Simulation summary

* orthorhombic Zr-Zn-Al compound Zr₃Zn₂Al₃ (space group Cmcm, orthorhombic): DFT-r2SCAN electrons per atom (filled shells, Zr 4d) 3.2, band centre from the Fermi level (filled shells, Zr 4d) -1.50 eV, electrons per atom (filled shells, Zn 3d) 9.9, band centre from the Fermi level (filled shells, Zn 3d) -7.48 eV, electrons per atom (filled shells, Al 3p) 2.7, band centre from the Fermi level (filled shells, Al 3p) -2.52 eV
* rhombohedral Ba-Pd-Ga compound BaPd₂Ga (space group R-3m, rhombohedral): DFT-r2SCAN volume 23.7 Å³/atom
* orthorhombic Mn-Co-Ru compound Mn₄CoRu (space group Cmmm, orthorhombic): DFT-r2SCAN site moments (Co) 1.38 μB, site moments (Ru) 0.09 μB
* rhombohedral YScS₂ (yttrium scandium sulfide) (space group R-3m, rhombohedral): anisotropic Eliashberg theory in r2SCAN superconducting temperature by anisotropic Eliashberg theory in r2SCAN 6.8 K
* Ca6Pb2NF (space group Fm-3m): r2SCAN shifted to the HSE06 gap direct absorption at 589 nm 31 per μm, efficiency of an ideal solar cell 0.5 μm thick by direct absorption 20.6 %
* monoclinic KNa₅O₂S (space group Cm, monoclinic): DFT-r2SCAN bulk modulus 27 GPa
* hexagonal ordered HfI₁.₅Br₁.₅ (space group P-62m, hexagonal): r2SCAN+rVV10 electron density of states mass 2.8 m_e, effective density of conduction states at 300 K 1.2e+20 per cm³, distance to the next conduction band 0.26 eV, hole mass 0.27 m_e, hole density of states mass 3.3 m_e, effective density of valence states at 300 K 1.5e+20 per cm³
* CdSnP₂(110)/AlInAs₂(112) [zincblende (110)] stack, fit 2: r2SCAN+rVV10 with dielectric-dependent hybrid r2SCAN band edges (remark: not checked against measurements) valence offset (film less substrate) -0.12 eV, conduction offset (film less substrate) -0.42 eV
* orthorhombic Li₃RuCl₈ (lithium ruthenium chloride) (space group C222, orthorhombic): DFT-r2SCAN electron density of states mass 4.7 m_e, effective density of conduction states at 300 K 2.5e+20 per cm³, distance to the next conduction band of its spin 0.08 eV, hole mass 3.2 m_e, hole density of states mass 6.2 m_e, effective density of valence states at 300 K 3.8e+20 per cm³
* MgI₂(01-11) on top of Sr₂NI(10-11), fit 2: r2SCAN+rVV10 work of separation 0.345 J/m², shortest distance across 2.81 Å, interface dipole -0.247 eV
* tetragonal TaSe₄ (tantalum selenide) (space group P4/mcc, tetragonal): DFT-r2SCAN (remark: doubtful) density of states within about 0.2 eV of the Fermi level 0.268 states/eV per atom
* amorphous Hf71Ti14Al9Zr6 oxide: r2SCAN+rVV10 (remark: a learned potential made the glass) Cahill-Pohl minimum thermal conductivity at 300 K 0.98 W/(m K), Cahill-Pohl minimum thermal conductivity at high temperature 1.1 W/(m K), longitudinal speed of sound 5.08 km/s, transverse speed of sound 2.68 km/s
* hexagonal Sc-Cu-In compound ScCu₂In₃ (space group P6/mmm, hexagonal): DFT-PBEsol density of states within about 0.2 eV of the Fermi level 0.372 states/eV per atom
* PdNiSb (space group F-43m): MACE-MPA-0 (machine-learned potential) (remark: without LO-TO splitting) highest zone-center phonon frequency 197 cm-1
* monoclinic ordered AgIn₀.₅Ga₀.₅TeSe (space group C2, monoclinic), temperature: 300: DFT-r2SCAN lattice thermal conductivity along c at 300 K by the Boltzmann equation in r2SCAN 0.73 W/(m K)
* monoclinic TlZnSnCl₅ (thallium zinc tin chloride) (space group C2/c, monoclinic): r2SCAN+rVV10 field gradient Vzz (Sn) -9.15 ×10²¹ V/m², field gradient's asymmetry (Sn) 0.15